r2SCAN+U run on SrCuCdF7 [P21/c] (remark: without scattering by spins) finished: r2SCAN+U phonon thermal conductivity in the a direction at 300 K from Boltzmann transport theory = 0.88 W/mK, b-axis κL at 300 K from the phonon BTE with r2SCAN+U = 0.96 W/mK, lattice thermal conductivity along the c axis at 300 K (BTE, r2SCAN+U) = 0.98 W/mK, phonon thermal conductivity κph in the direction where it is highest, from the Boltzmann equation with r2SCAN+U at 300 K = 1.00 W/mK, orientation-averaged κph at 300 K with all elements monoisotopic (Boltzmann transport, r2SCAN with a Hubbard U correction) = 0.94 W/mK